Within BEEF-vdW, Au6In2Ag (C2/m) is found to have a cell volume of 357.1 Å³, a number of formula units Z of 2 and a volume per atom of 19.84 Å³.